{"compound": "NaBSiS4", "space_group": "I-4, no. 82", "method": "PBEsol on HSE06 bands + SOC", "μn (directional avg., T = 300 K) [cm² V⁻¹ s⁻¹]": 22.70, "in-plane (basal) electron mobility at 300 K [cm² V⁻¹ s⁻¹]": 21.15, "mobility of electrons parallel to the c axis at T = 300 K [cm² V⁻¹ s⁻¹]": 25.82, "μh (300 K, directional average) [cm² V⁻¹ s⁻¹]": 40.75, "300 K ab-plane hole mobility μh [cm² V⁻¹ s⁻¹]": 37.44, "μh along c at 300 K [cm² V⁻¹ s⁻¹]": 47.38}
{"compound": "RbTlS", "space_group": "P3m1, no. 156", "method": "PBEsol on HSE06 bands + SOC", "μn (directional avg., T = 300 K) [cm² V⁻¹ s⁻¹]": 85.22, "in-plane (basal) electron mobility at 300 K [cm² V⁻¹ s⁻¹]": 85.09, "mobility of electrons parallel to the c axis at T = 300 K [cm² V⁻¹ s⁻¹]": 85.50}
{"compound": "anti-K2NiF4-type Ca4As2O", "method": "PBEsol on HSE06 bands + SOC", "μn (directional avg., T = 300 K) [cm² V⁻¹ s⁻¹]": 94.87, "in-plane (basal) electron mobility at 300 K [cm² V⁻¹ s⁻¹]": 119.5, "mobility of electrons parallel to the c axis at T = 300 K [cm² V⁻¹ s⁻¹]": 45.65, "μh (300 K, directional average) [cm² V⁻¹ s⁻¹]": 41.81, "300 K ab-plane hole mobility μh [cm² V⁻¹ s⁻¹]": 36.88, "μh along c at 300 K [cm² V⁻¹ s⁻¹]": 51.67}
{"compound": "hexagonal Li3Sb", "space_group": "P63/mmc", "method": "PBEsol on HSE06 bands + SOC", "μn (directional avg., T = 300 K) [cm² V⁻¹ s⁻¹]": 231.2, "in-plane (basal) electron mobility at 300 K [cm² V⁻¹ s⁻¹]": 228.3, "mobility of electrons parallel to the c axis at T = 300 K [cm² V⁻¹ s⁻¹]": 237.1, "μh (300 K, directional average) [cm² V⁻¹ s⁻¹]": 141.0, "300 K ab-plane hole mobility μh [cm² V⁻¹ s⁻¹]": 184.9, "μh along c at 300 K [cm² V⁻¹ s⁻¹]": 53.11}